DFT results

Q: What does r²SCAN+rVV10 give for MgCdPb2O4 (space group I4mm)?
A: The cell volume V is 840.9 Å³ and the number of atoms in the cell is 48.

Q: What does r²SCAN+rVV10 give for manganese bromide (space group C2/m)?
A: The volume of the conventional unit cell (6 atoms) is 158.8 Å³ and the volume per atom is 26.46 Å³.